monoclinic MgPbGe₂N₄ (Cm, monoclinic) by CHGNet 0.3.0+D3(BJ) (machine-learned potential) => unit-cell volume (Z = 2) 217.6 Å³, volume per atom 13.60 Å³
C9H11NO3S (P21/m) by r2SCAN+rVV10 => unit-cell volume (Z = 2) 488.0 Å³
NaBa3BiO6 (R-3c) by r2SCANh => unit-cell volume (hexagonal axes, Z = 6) 1133 Å³
NaCl-type manganese telluride by r2SCAN+rVV10 => unit-cell volume (8 atoms) 194.5 Å³
monoclinic Hf₂ZrSnS₈ (C2/m, monoclinic) by rev-vdW-DF2 => unit-cell volume (Z = 2) 549.0 Å³, volume per atom 22.88 Å³
rhombohedral NiCoTe₃ (R3̄m, rhombohedral) by r2SCAN+rVV10 => unit-cell volume (hexagonal axes, 30 atoms) 678.3 Å³
orthorhombic B₃AlP₃As (Pmm2, orthorhombic) by PET-OMat-S (machine-learned potential) => unit-cell volume 114.0 Å³, number of formula units Z 1, volume per atom 14.25 Å³
tetragonal KCa₄As₃ (P4/mmm, tetragonal) by r2SCAN+rVV10 => unit-cell volume (Z = 1) 270.8 Å³
Ta3Au5 (P4/mmm) by BEEF-vdW => unit-cell volume (Z = 1) 144.8 Å³
Eu2SiN3 (Cmce) by r²SCAN => unit-cell volume (48 atoms) 669.1 Å³
FeGa2S4 (P-3m1) by r2SCAN+rVV10 => unit-cell volume 130.4 Å³, number of formula units Z 1
VMn2Rh (Fm-3m) by GGA-PBE => unit-cell volume 214.6 Å³, number of atoms in the cell 16
tetragonal AgAuAl₂S₄ (I4̄, tetragonal) by PET-MAD-S 1.6 (machine-learned potential) => unit-cell volume (Z = 2) 337.1 Å³
orthorhombic LaCu₂O₄ (Cmmm, orthorhombic) by r²SCAN => unit-cell volume (Z = 2) 187.5 Å³
monoclinic La₂ZnPtO₆ (C2/m, monoclinic) by MACE-MPA-0 (machine-learned potential) => unit-cell volume (20 atoms) 260.6 Å³, volume per atom 13.03 Å³
tetragonal Sc₅NiAg₄ (P4/mmm, tetragonal) by PET-OMat-S (machine-learned potential) => unit-cell volume (10 atoms) 193.8 Å³
tetragonal ZrTiN₂ (P4/mmm, tetragonal) by GGA-PBEsol => unit-cell volume 42.84 Å³, number of formula units Z 1, volume per atom 10.71 Å³
Magnéli phase tetravanadium heptoxide by HSE => unit-cell volume 221.3 Å³, number of atoms in the cell 22
V2CrFe (Fm-3m) by r²SCAN => unit-cell volume 203.4 Å³, number of atoms in the cell 16, volume per atom 12.71 Å³
monoclinic Cd₄SSeTe₂ (Pm, monoclinic) by GGA-PBE => unit-cell volume 254.5 Å³, number of formula units Z 1
Ti2PSn (P63/mmc) by PET-MAD-S 1.6 (machine-learned potential) => unit-cell volume 142.9 Å³, number of atoms in the cell 8
orthorhombic MgZnRhO₄ (Imma, orthorhombic) by r²SCAN => unit-cell volume (Z = 4) 300.7 Å³
orthorhombic BaLu₂Te₄ (Pnma, orthorhombic) by HSEsol => unit-cell volume 934.9 Å³, number of atoms in the cell 28, volume per atom 33.39 Å³
orthorhombic Cs₃Ta₂Te₆ (Cmmm, orthorhombic) by GGA-PBE => unit-cell volume (Z = 2) 983.8 Å³